Computed values

We ran GGA-PBEsol on CsPb₂F₅ (#139) (-0.8% [100] uniaxial strain) (remark: without LO-TO splitting) and found that its highest phonon wavenumber at q = 0 (without LO–TO splitting) is 310 1/cm.
When Cd2SnAs4 (Pnma) is calculated with r2SCAN+rVV10, the elastic shear modulus is 20.5 GPa, the Young's modulus is 54.0 GPa, the Poisson coefficient is 0.32, the ρ is 5.92 g cm⁻³, the K is 48.1 GPa and the universal anisotropy index (5G_V/GR + KV/KR − 6) is 0.50.
When NaGaCl3 (P21/c) is calculated with r2SCAN+rVV10, the heat of formation is -1.6 eV per atom.
We ran r2SCAN with HSE06 band edges on a carbon-for-arsenic substitution (CAs) in AuGeAs (#5) (at the allowed chemical potentials that minimize its formation energy) and found that its E_form at the VBM (q = 0) is 3.32 eV and its E_form at the VBM (q = -1) is 3.33 eV.
We ran r²SCAN on MgAgAu₂Zn (#11) and found that its elastic constant C44 is 34.3 GPa, its elastic constant C55 is 31.1 GPa, its elastic constant C66 is 53.0 GPa, its elastic constant C15 is -23.4 GPa, its elastic constant C25 is 13.6 GPa and its elastic constant C35 is 20.2 GPa.
When Cr₇Ge (#12) is calculated with r²SCAN, the heat of formation is 0.0 eV per atom.
When CsLi₆IrO₆ (#166) is calculated with r²SCAN, the abs(CQ) for Li is 0.191 MHz, the highest-frequency Li NQR line is 0.097 MHz, the oxygen electric field gradient (Vzz) is 9.61 ×10²¹ V/m², the quadrupole asymmetry parameter for oxygen is 0.40, the abs(CQ) for O is 5.95 MHz and the highest-frequency O NQR line is 1.73 MHz.
We ran r2SCAN+rVV10 on Pm-3m NiAl(110) on Pm-3m BaSnO3(110) (remark: this method failed a lab check: work of separation) and found that its work of interfacial separation is 2.00 J/m².
When NdSe₂ (neodymium diselenide) (#14) is calculated with r2SCAN+rVV10, the elastic constant C46 is 1.0 GPa.
We ran r2SCAN+U on Tl₂Co₃ScF₁₂ (#12) and found that its net magnetic moment μ is 0.2 Bohr magnetons per atom.
When ordered Zr₀.₇₅Ti₀.₂₅S₂ (#166) (P = 2 GPa) is calculated with r2SCAN0, the theoretical Eg is 1.9 eV.
We ran r²SCAN on the 193Ir Mössbauer parameters of CsIrWO₆ (#74) and found that its isomeric shift of iridium referred to Ir metal is -0.16 mm/s.